crystal & symmetry & functional & result \\
\hline
intermetallic CrFe3 & Pmmn & DFT (PBEsol) & volume of the conventional unit cell (8 atoms) 81.20 Å³ \\
copper gold sulfide (CuAuS) & Cmme & DFT (r2SCAN) & volume of the conventional unit cell (12 atoms) 264.4 Å³ \\
MnFeO3H & Cmc21 & r²SCAN+U+rVV10 & cell volume V (72 atoms) 699.1 Å³ \\
intermetallic ReAl3 & Immm & DFT (r2SCAN) & unit cell volume (8 atoms) 116.2 Å³ \\
Hf2TaC3 & C2/m & DFT (r2SCAN) & unit cell volume 287.0 Å³; number of atoms in the cell 24 \\
HgMg3Se3Te & P3m1 & PET-OMat-S (machine-learned potential) & volume of the conventional unit cell (8 atoms) 235.1 Å³; volume per atom 29.39 Å³ \\
YAuH2 & P3m1 & DFT (PBE) & cell volume (Z = 1) 58.32 Å³ \\
Ba2SrIn2As2P2 & Cm & DFT (PBEsol) & cell volume V (18 atoms) 506.5 Å³ \\
magnesium vanadium oxide (MgV4O8) & Imm2 & r²SCAN+U & volume of the unit cell (Z = 2) 290.9 Å³; volume per atom 11.19 Å³ \\
aluminum copper silver oxide (Al2CuAgO4) & P-6m2 & DFT-LDA & unit cell volume (8 atoms) 81.42 Å³ \\
hafnium molybdenum carbide (Hf3MoC4) & R-3m & DFT (PBEsol) & unit cell volume (hexagonal axes) 278.8 Å³; number of atoms in the cell 24; volume per atom 11.62 Å³ \\
CdLi2SiTe4 & I-42m & r²SCAN+rVV10 & unit cell volume (Z = 2) 480.6 Å³ \\
cobalt chromium oxide (Co2CrO6) & P-31m & DFT (r2SCAN) & cell volume 77.76 Å³; number of atoms in the cell 9 \\
Bi2UO6 & P-3m1 & r²SCAN+D4 & cell volume (Z = 1) 124.1 Å³; volume per atom 13.79 Å³ \\
intermetallic TaRh2 & Cmmm & SevenNet-0 (machine-learned potential) & unit cell volume (Z = 4) 184.8 Å³ \\
Ba2ZrPbO6 & Fm-3m & MACE-MPA-0+D3(BJ) (machine-learned potential) & unit cell volume (Z = 4) 625.1 Å³ \\
UNS & P4/nmm & r²SCAN+rVV10 & volume of the unit cell 94.26 Å³; number of atoms in the cell 6 \\
bismuth tantalum oxide (Bi7Ta3O18) & P1 & DFT (r2SCAN) & unit cell volume 821.0 Å³; number of atoms in the cell 56 \\
KFr3BrCl3 & Amm2 & hybrid DFT (HSE06) & volume of the conventional unit cell 707.4 Å³; number of formula units Z 2 \\
niobium vanadium carbide (NbVC) & P3m1 & DFT (PBE) & cell volume V 37.79 Å³; number of atoms in the cell 3; volume per atom 12.60 Å³ \\
TcK2OCl5 & Pnma & r²SCAN+rVV10 & conventional cell volume 851.4 Å³; number of formula units Z 4 \\
lead oxide (PbO) & P213 & r²SCAN+rVV10 & conventional cell volume 151.9 Å³; number of formula units Z 4; volume per atom 18.99 Å³ \\
Pt4GeSi & P4/mmm & hybrid DFT (HSE06) & unit cell volume (6 atoms) 95.61 Å³ \\
intermetallic Mg2PtZnIn2 & F222 & DFT (PBE) & cell volume (24 atoms) 481.9 Å³ \\